Within r²SCAN, BaAsO3 (P1, No. 1) is found to have an elastic constant (C45) of -6.1 GPa, an elastic constant (C46) of 2.4 GPa and an elastic constant (C56) of 1.4 GPa.

Within r²SCAN, Nd2AlGe6 (C2/m, No. 12) is found to have a mean Bader charge (Nd) of 1.46 e, a mean Bader charge (Al) of 1.64 e and a mean Bader charge (Ge) of -0.76 e.

Within r2SCAN+rVV10 with HSE06 band edges, hexagonal V2AlC(0001) on a cubic HgF2(111) substrate (remark: this method failed a lab check: a barrier's change between two metals on one substrate) is found to have an electron barrier of -0.24 eV and a hole barrier of 2.73 eV.

Within PET-OMat-S (machine-learned potential), Rb2CaMgBi2 (P-4m2, No. 115) is found to have a formation energy of -0.6 eV per atom.

Pd3Te2Se6 (R-3) was studied in r²SCAN, where its electrons per atom (filled shells, Se 4p) equals 4.2 and its band centre from the Fermi level (filled shells, Se 4p) equals -3.68 eV.

CuC4ONH7Cl (C2/m, No. 12) was studied in r2SCAN+rVV10, where its nearest neighbours (H–C) equals 1.09 Å, its nearest neighbours (C–O) equals 1.14 Å, its nearest neighbours (N–C) equals 1.47 Å, its nearest neighbours (Cu–C) equals 1.78 Å and its nearest neighbours (Cu–Cl) equals 2.36 Å.

Within r²SCAN, La4O4SeS2 (Amm2, No. 38) is found to have a rms displacement at 298 K (Se, a) of 0.110 Å, a rms displacement at 298 K (Se, b) of 0.092 Å, a rms displacement at 298 K (Se, c) of 0.089 Å, a rms displacement at 298 K (S, a) of 0.129 Å, a rms displacement at 298 K (S, b) of 0.093 Å and a rms displacement at 298 K (S, c) of 0.097 Å.

Within r²SCAN, MgV6Ge6 (P6/mmm, No. 191) is found to have a states at the Fermi level of 0.41 per eV per atom.